DFT results

We ran r2SCAN meta-GGA on Al1 Ca1 F1 O4 Si1 (C2/c, no. 15) and found that its bulk modulus is 140 GPa.

When ordered MgHf0.5Zr0.5N2 (P2/m, no. 10) is calculated with r2SCAN meta-GGA, the bulk modulus is 193 GPa.

We ran r2SCAN meta-GGA on EuPd2Si2 (I4/mmm) and found that its bulk modulus is 116 GPa.

When Hf3 Zn2 (P4/mmm, no. 123) is calculated with DFT (PBEsol), the bulk modulus is 123 GPa.